IrAsS (Pca21) by HSE06 hybrid DFT → calculated minimum direct band gap 3.07 eV